DFT results

DFT-r2SCAN run on Os₂LaGe₇ (Cmmm) finished: total spin moment = 0.00 μB/formula unit
r²SCAN+rVV10 run on Cu₄NaP₂ (R-3m) finished: total spin moment = 0.00 μB/formula unit
DFT (LDA) run on MoAsF (P-6m2) finished: total spin moment = 0.34 μB/formula unit
DFT-PBEsol run on ZnMnLa₂As₂Se₂ (P-4m2) (remark: not the ground state) finished: total spin moment = 0.00 μB/formula unit
DFT-r2SCAN run on SnZrO₃ (R-3c) finished: total spin moment = 0.00 μB/formula unit
DFT-HSE06 run on CdHg₂S₃ (C2) finished: total spin moment = 0.00 μB/formula unit
B3LYP run on Al₈Ga₃BP₁₂ (P1) finished: total spin moment = 0.00 μB/formula unit
DFT-PBEsol run on Au₃K₃Sb₂ (R-3m) finished: total spin moment = 0.00 μB/formula unit
r²SCAN+U run on Co4VO6(PO4) (C2) finished: total spin moment = 0.00 μB/formula unit
DFT-HSE06 run on GaIn₃O₆ (R-3) finished: total spin moment = 0.00 μB/formula unit
DFT-r2SCAN run on Ca₄Li₂Si₂O₉ (I-42m) finished: total spin moment = 0.00 μB/formula unit
r²SCAN+U+rVV10 run on Mn₃O₈Te₂ (C2/c) (remark: the magnetic order is undecided) finished: total spin moment = 3.00 μB/formula unit
DFT-HSE06 run on RuTeSe (P213) finished: total spin moment = 0.00 μB/formula unit
r²SCANh run on CdBa₃ON₂ (P4/mmm) finished: total spin moment = 0.00 μB/formula unit
r²SCAN+rVV10 run on ZnHg₂Tl₂S₄ (Pbcn) finished: total spin moment = 0.00 μB/formula unit
MS-PBEl run on Pt₆Cr₂B (Fm-3m) finished: total spin moment = 7.21 μB/formula unit
r²SCAN+rVV10 run on BeCdS₂ (Pna2₁) finished: total spin moment = 0.00 μB/formula unit
r²SCAN+rVV10 run on Mg5In4Ga4Se17 (I-4) finished: total spin moment = 0.00 μB/formula unit
DFT-r2SCAN run on Nb₇Ba₈O₂₄ (P3m1) finished: total spin moment = 0.37 μB/formula unit
r²SCAN+U run on OsCoAcO₆ (P312) finished: total spin moment = 2.00 μB/formula unit
DFT (LDA) run on AlFe₂Mn (I4/mmm) (remark: other calculations of this phase find no net moment) finished: total spin moment = 1.22 μB/formula unit
r²SCAN+rVV10 run on Zr3Ag (P63/mmc) (remark: the magnetic order is undecided) finished: total spin moment = 1.2 μB/formula unit
DFT-HSE06 run on CoRh₂Mo (Pmm2) (remark: another spin order may be lower) finished: total spin moment = 1.46 μB/formula unit
DFT-r2SCAN run on Mg3TcN4 (Pmn21) finished: total spin moment = 1.00 μB/formula unit